Within HSE, C7H3Li2NO4 in C2/c is found to have a calculated E_g^dir of 4.75 eV and a calculated band gap with SOC of 4.75 eV.

Within GGA-PBEsol, Al2PAs in R-3m (remark: doubtful) is found to have a static relative permittivity of 14.5.

Within r²SCAN, Fe2Re3 in P4_132 is found to have a site-projected magnetic moment of Re of -0.12 μ_B and a site-projected magnetic moment of Fe of 2.22 μ_B.

Within HSE, C6H8AuN3 in C2/m is found to have a calculated bandgap energy of 2.42 eV.

Within r²SCAN+rVV10, BaPd2Sb2 in I4/mmm is found to have a DOS at the Fermi level (SOC included) of 0.39 per eV per atom.

Within r²SCAN, CuHfY in I4/mmm is found to have a reflectance at 450 nm of 47 %, a reflectance at 550 nm of 52 %, a reflectance at 633 nm of 49 % and a reflectance at 650 nm of 50 %.

Within r²SCAN, LuCo in R-3m is found to have a formation energy of 0.27 eV per atom.

Within PBEsol+D3(BJ), N in P4_2/mnm is found to have a mean atomic volume of 20.5 Å3/atom.